Simulation summary

With r2SCANh, we obtain for Be7Ge8P16Pb (P-4) a volume of the unit cell (32 atoms) of 582.7 Å³.
Calculations on CuNiRh (P3m1) with DFT-r2SCAN yield a unit-cell volume of 36.57 Å³ and a number of formula units Z of 1.
With DFT-PBE, we obtain for MoWN2 (P-3m1) a cell volume V of 40.67 Å³ and a number of atoms in the cell of 4.
Calculations on Na3Nd2Te6Y (C2/m) with r2SCAN+rVV10 yield a volume of the conventional unit cell (24 atoms) of 774.5 Å³.